First-principles data

r2SCAN+rVV10 gives CuGeAsTe (R3m) a net magnetic moment μ of 0.0 Bohr magnetons per atom.
r²SCAN predicts that AlTa3C2 MAX phase has a net magnetic moment μ of 0.0 Bohr magnetons per atom.
r²SCAN predicts that NiSi2 (Fm-3m) has a net magnetic moment μ of 0.0 Bohr magnetons per atom.
r2SCANh gives HfCaSe3 (Pnma) a net magnetic moment μ of 0.0 Bohr magnetons per atom.